First-principles data

With DFT-r2SCAN, we obtain for CuPtMg2 (No. 119) a theoretical band gap of 0.00 eV.